| formula | space group | method | remark | result |
|---|---|---|---|---|
| YInPt2O7 | No. 74 | SevenNet-l3i5 (machine-learned potential) | - | unit-cell volume 533.0 Å³; number of atoms in the cell 44 |
| CsCl-type LaMg | - | DFT (PBE) | - | unit-cell volume 62.17 Å³; number of formula units Z 1 |
| Ga4N2PAs | No. 156 | MACE-MPA-0 (machine-learned potential) | - | unit-cell volume 133.5 Å³; number of atoms in the cell 8; volume per atom 16.68 Å³ |
| Ni3Se | No. 63 | r2SCAN meta-GGA | doubtful: it relaxed to a cell whose proportions differ from the given one's by over 8% | unit-cell volume 198.0 Å³; number of formula units Z 4; volume per atom 12.38 Å³ |
| Mn (manganese) | No. 166 | MEAM (force field) | - | unit-cell volume (hexagonal axes, 9 atoms) 112.4 Å³; volume per atom 12.49 Å³ |
| Mo2AsP | Pmn21 | r2SCAN+SOC | - | unit-cell volume 123.2 Å³; number of formula units Z 2 |
| Hg2CdSTe2 | No. 119 | r2SCAN meta-GGA | - | unit-cell volume 385.3 Å³; number of atoms in the cell 12 |
| Ga6NP3Sb2 | No. 156 | MACE-MPA-0 (machine-learned potential) | - | unit-cell volume 262.6 Å³; number of atoms in the cell 12; volume per atom 21.88 Å³ |
| La2Ta3NbIr4 | No. 21 | MACE-MPA-0 (machine-learned potential) | - | unit-cell volume 431.7 Å³; number of atoms in the cell 20; volume per atom 21.58 Å³ |
| ordered In0.5Al0.5P | No. 115 | DFT (PBE) | - | unit-cell volume 93.88 Å³; number of atoms in the cell 4 |
| V7Ni | No. 139 | BEEF-vdW | - | unit-cell volume 209.5 Å³; number of atoms in the cell 16 |
| YCuSTe | No. 166 | vdW-DF2 | - | unit-cell volume (hexagonal axes, 24 atoms) 624.6 Å³ |
| AgRhSe2 | No. 166 | r2SCAN meta-GGA | - | unit-cell volume (hexagonal axes) 268.0 Å³; number of formula units Z 3; volume per atom 22.33 Å³ |
| Al (aluminum) | - | DFT-LDA | - | unit-cell volume (4 atoms) 62.33 Å³ |
| BiInSe2 | P21/m | r2SCAN+rVV10 | - | unit-cell volume (Z = 2) 219.6 Å³ |
| ScGaO3 | No. 161 | DFT (PBEsol) | - | unit-cell volume (hexagonal axes, Z = 6) 318.4 Å³ |
| Mg2TiGeO6 | No. 146 | PET-OMAD-S (machine-learned potential) | - | unit-cell volume (hexagonal axes, Z = 3) 300.0 Å³; volume per atom 10.00 Å³ |
| β-gallium oxyhydroxide | - | r2SCAN meta-GGA | - | unit-cell volume (8 atoms) 63.28 Å³ |
| Pd5Sn2 | No. 72 | DFT (PBEsol) | - | unit-cell volume 459.6 Å³; number of formula units Z 4; volume per atom 16.41 Å³ |
| Rb4O8ICl3 | No. 44 | DFT (PBEsol) | - | unit-cell volume 647.2 Å³; number of formula units Z 2 |
| CsBaSr2Ge4 | No. 59 | r2SCAN meta-GGA | - | unit-cell volume (16 atoms) 519.8 Å³; volume per atom 32.49 Å³ |
| SnGeSi2O8 | P1 | DFT (PBE) | - | unit-cell volume 196.8 Å³; number of formula units Z 1 |
| PbMg2SSe2 | No. 164 | DFT (PBE) | - | unit-cell volume 136.7 Å³; number of atoms in the cell 6 |
| BaHgSe2 | No. 62 | r2SCAN meta-GGA | - | unit-cell volume 514.6 Å³; number of formula units Z 4 |